DFT results

r²SCAN gives RhIrB (P21/m) a states at Fermi level with spin-orbit coupling of 0.58 per eV per atom and a cohesive energy with spin-orbit coupling of 6.21 eV/atom.
MS-B86bl gives Mg$_4$GaSn$_5$ (#123) (remark: doubtful: it includes the strain energy of another functional's geometry) an energy of formation of -0.13 eV per atom.
r²SCAN predicts that Cu$_3$AgNb$_4$O$_{12}$ (#1) has a mean electron mass of 0.97 electron masses.
PET-OMat-S (machine-learned potential) predicts that CoPdNi (#12) (remark: without LO-TO splitting) has a top optical phonon of 272 cm⁻¹.
r2SCAN with HSE06 band edges gives a Li substitutional on Zn (LiZn) in Zn$_2$As$_2$O$_7$ (#15) (site 8f at 0.18 0.31 0.71, in the growth that favours it most) (remark: further charges may be stable) a formation energy with Fermi level in mid gap of 1.07 eV.
HSE06 gives KMoO$_3$(IO$_3$) (#14) an electronic permittivity of 3.43, a refractive index of 1.85, a birefringence of 0.256, a reflectance below the gap of 0.089 and an electronic polarisability of 15.0 Å³ per formula unit.
GGA-PBEsol gives HgAs$_2$ (#69) a lowest optical phonon at the zone centre (negative if imaginary) of 15.31 cm⁻¹.
r2SCAN+U predicts that KTiF$_4$ (#62) has an elastic constant (C44) of 17.0 GPa, an elastic constant (C55) of 9.2 GPa and an elastic constant (C66) of 23.8 GPa.
r²SCAN gives Y$_2$Ga$_3$ (#139) a density of 5.98 g/cm³, an energy above competing phases of 284 meV/atom, a cohesive energy of 3.84 eV/atom and a states at Fermi level of 0.46 per eV per atom.
r²SCAN predicts that the (011) surface of CaYAu2Ga4 (Amm2) (ending in half a plane of Ca over Au) has a work function of 3.60 eV.
r2SCAN + SOC gives Cu$_2$ZnSiTe$_2$Se$_2$ (#5) (remark: The undoped crystal's own electrons and holes change the coefficient by 10 μV/K or more up to 10¹⁸ per cm³ at 600 K and up to 10¹⁹ at 900 K, and the second set's often at heavier doping and lower temperature too. Those values, of which some even have their sign reversed, hang on the gap, and on giving electrons and holes the same relaxation time. r2SCAN usually makes a gap too narrow. HSE06 gives these bands a gap of 1.24 eV) a undoped carriers of each sign (600 K) of 4.5e+16 per cm³ and a undoped carriers of each sign (900 K) of 9.3e+17 per cm³.
HSE06 predicts that TiTaO$_4$ (#36) has a net moment of 0.17 μB per atom.
r2SCAN+rVV10 gives In3Se2S2 (R-3m) a density of 5.67 g/cm³, an energy above competing phases of 44 meV/atom, a cohesive energy of 3.46 eV/atom and a states at Fermi level of 0.14 per eV per atom.
r2SCAN+rVV10 predicts that rhombohedral Sr$_2$NBr (0001)/rhombohedral Al$_2$O$_3$ (0001) has a work of separation of 0.344 J/m², a shortest distance across of 2.61 Å and an interface dipole of -1.11 eV.
r²SCAN predicts that PdAsTe (P213) has a permittivity at 633 nm (ε1) of 4.4 and a permittivity at 633 nm (ε2) of 22.
r2SCAN+rVV10 gives a (11-1)-oriented LaCuTeSe surface (#14) (Te termination above Cu) a tensile surface stress averaged over directions of 0.3 N/m.